{"formula": "Zr6C3N2", "sg": "C2/m", "xc": "r²SCAN+SOC", "density of electronic states g(E) within roughly 0.4 eV on either side of the Fermi level [states/eV per atom]": 0.295}